Calculated properties

When La2O2Cl5 (Cmmm) is calculated with r²SCAN, the conventional cell volume is 893.5 Å³ and the number of atoms in the cell is 18.